[DFT (r2SCAN)] inverse spinel nickel thioindate in No. 74, at 300 K: size of cubic forces relative to harmonic forces in per cent for classical thermal motion = 19, Γ_4ph as a percentage of Γ_total for heat-carrying phonons = 6, off-diagonal contribution to lattice thermal conductivity in percent = 2